First-principles data

Task: estimate the DFT (PBEsol) result for L10 CoPt (space group P4/mmm).
Answer: cell volume (2 atoms) 25.90 Å³